DFT results

Calculations on the rhombohedral RbHoO2(0001)/hexagonal Si3N4(11-20) heterointerface with r2SCAN+rVV10 with HSE06 band edges (remark: 4f levels left out) yield a valence band offset of RbHoO2 with respect to Si3N4 of 1.88 eV and a conduction band offset of RbHoO2 with respect to Si3N4 of 1.16 eV.